First-principles data

The (100) surface plane of YPtAg2 (I4/mmm) (film thickness 8.0 Å) was studied in N12, where its work function φ equals 3.52 eV. A (100) film of Mg4Pt2Ga3 (thickness ≈ 14 Å, indices referred to the ordered cell, In substituted for the outermost Mg) was studied in DFT-HSE06, where its work function φ equals 4.27 eV. The (11-20) surface plane of KTiTe2 (R-3m) was studied in r²SCAN+rVV10, where its work function φ equals 3.48 eV. The (110) surface of RuNbO4 (I41md) (ending in 2 O over RuNb) was studied in DFT-r2SCAN, where its work function φ equals 6.23 eV. Within DFT-r2SCAN, the (0001) surface of Ti2FeNiSb2 (R3m) (ending in Sb over Ni) is found to have a work function φ of 5.00 eV. Within DFT-r2SCAN, the (100) surface plane of Y2Mn2B2C (C2/m) (top layer B, then Mn) is found to have a work function φ of 4.33 eV. Within DFT-r2SCAN, the (100) surface plane of Pd8Ge (I4/mmm) (top layer 3 Pd, then 3 Pd) is found to have a work function φ of 4.85 eV. The (001) surface plane of SrCa3Rh (P-1) (film thickness 7.0 Å) was studied in SCAN+rVV10, where its work function φ equals 2.71 eV. The (10-10) surface plane of In3PAs2 (P-3m1) (film thickness 13.7 Å) was studied in DFT-PBEsol, where its work function φ equals 4.52 eV. The (10-10) surface plane of Ti3Nb3Ge2Si (P-62m) (film thickness 5.9 Å) was studied in DFT-HSE06, where its work function φ equals 3.93 eV. Within DFT-HSE06, the (10-10) surface plane of ScPt3Al2 (P6_3/mmc) (film thickness 7.4 Å) is found to have a work function φ of 4.51 eV. The (110) surface plane of GdHg (Pm-3m) (film thickness 13.1 Å) was studied in DFT-HSE06, where its work function φ equals 3.46 eV. The (101) surface plane of Rh4Zn2AlSn (P4/mmm) (top layer 2 Zn, then 2 Rh) was studied in DFT-r2SCAN, where its work function φ equals 4.28 eV. Within DFT-r2SCAN, the (001) surface plane of ThFe2Ge2 (I4/mmm) is found to have a work function φ of 2.83 eV. Within DFT-r2SCAN, the (001) surface plane of RhSi (Pnma) (top layer Si, then Rh) is found to have a work function φ of 4.79 eV. The (0001) surface plane of TiVInC (P-3m1) (top layer Ti, then C) was studied in DFT-r2SCAN, where its work function φ equals 3.92 eV.